Computed values

At the LDA (VWN) level, CoB (space group Pnma) (remark: doubtful: it includes the strain energy of another functional's geometry) shows a relative energy E_rel (reference: Cmcm structure) of -28.83 meV/atom.
At the MS1 level, Pd2Te2SeS (space group Pm) shows an average volume per atom of 21.2 Å³/atom.
According to DFT (r2SCAN), the random-alloy phase of Fe0.5W1.5B (space group I4/mcm) (remark: The cell didn't keep the structure that is given, since the atoms of one kind of site moved 0.16 Å together, so its values are those of a distorted form) has an average magnitude of the local Fe spin moment (atomic spheres) of 2.48 Bohr magnetons.
According to r2SCANh, BiNbReO6 (space group R3) has an average volume per atom of 13.8 Å³/atom.
At the r2SCAN+U level, K3BiNi2O6 (space group C2/m) shows a Θ_CW of 11 K.
According to r2SCAN+U, Ca4MgNi3Si8O24 (space group C2) has a Mg-site V_zz of 0.34 ×10²¹ V/m², an EFG asymmetry (Mg) of 0.90, a Mg quadrupolar coupling constant C_Q (absolute value) of 1.63 MHz and a maximum magnesium nuclear quadrupole resonance (NQR) frequency of 0.438 MHz.
At the r2SCAN with spin–orbit coupling level, n-type carriers in spinel HgAl2Se4 shows a maximum S²σ/τ at 300 K for abs(S) ≥ 100 μV/K of 1.0 ×10¹⁰ W/(m K² s), a maximum S²σ/τ at 600 K for abs(S) ≥ 100 μV/K of 2.8 ×10¹⁰ W/(m K² s) and a maximum S²σ/τ at 900 K for abs(S) ≥ 100 μV/K of 6.9 ×10¹⁰ W/(m K² s).
According to hybrid DFT (HSE06), Sr2IrPt3In4 (space group P-4m2) (at 6 GPa) has a computed band gap of 0.00 eV.